Crystal & Space group & System & Theory & Remark & Result \\
\hline
hexagonal NbSi2 (0001) on a cubic Rb2PtCl6 (111) substrate & - & - & r²SCAN+rVV10 with HSE06 band edges & this method failed a lab check: a barrier's change between two metals on one substrate & electron barrier 1.32 eV; hole barrier 1.70 eV \\
Zn$_{2}$SnTe$_{4}$ & P$\bar{4}$2m & electrons in the conduction band & r²SCAN+SOC & The undoped crystal's own electrons and holes change the coefficient by 10 μV/K or more up to 10¹⁹ per cm³ at 300 K, up to 10¹⁹ at 600 K and up to 10²⁰ at 900 K, and the second set's often at heavier doping and lower temperature too. Those values hang on the gap, and on giving electrons and holes the same relaxation time. r2SCAN usually makes a gap too narrow. HSE06 gives these bands a gap of 0.19 eV & highest power factor over relaxation time (300 K) 3.4 ×10¹⁰ W/(m K² s); highest power factor over relaxation time (600 K) 9.4 ×10¹⁰ W/(m K² s); highest power factor over relaxation time (900 K) 17 ×10¹⁰ W/(m K² s) \\